| Compound | Space group | Theory | Result |
|---|---|---|---|
| Y2PN | P4/mmm | PET-OMat-S (machine-learned potential) | volume of the conventional unit cell (4 atoms) 76.32 Å³ |
| brookite titanium dioxide | Pbca | GGA-PBEsol | unit cell volume (Z = 8) 255.3 Å³ |
| AlGaIn2S2Se2 | Cm | rev-vdW-DF2 | unit cell volume 382.2 Å³; number of formula units Z 2 |
| Au2InSb | P2_1/m | GGA-PBEsol | cell volume (Z = 2) 170.1 Å³ |
| Co2Fe4MnPt | I4/mmm | GGA-PBEsol | unit cell volume 189.9 Å³; number of atoms in the cell 16; volume per atom 11.87 Å³ |
| HfS4Sn | Cmmm | MACE-MPA-0 (machine-learned potential) | cell volume 275.8 Å³; number of atoms in the cell 12 |
| BaSi2 | R-3m | LDA | unit cell volume (hexagonal axes, Z = 6) 452.9 Å³; volume per atom 25.16 Å³ |
| AgLaO8S2 | P-3m1 | HSE06 | unit-cell volume 181.6 Å³; number of atoms in the cell 12; volume per atom 15.14 Å³ |
| CoCuNb | P6_3/mmc | HSE12 | cell volume 78.18 Å³; number of atoms in the cell 6 |
| Al4Cu3GdO12 | Im-3 | r2SCAN+U | unit-cell volume 362.0 Å³; number of atoms in the cell 40; volume per atom 9.050 Å³ |
| Mo2Ti6Zn | C2/m | r²SCAN | volume of the conventional unit cell 294.1 Å³; number of formula units Z 2; volume per atom 16.34 Å³ |
| CaO3Po | Pnma | r²SCAN | volume of the conventional unit cell 301.6 Å³; number of formula units Z 4 |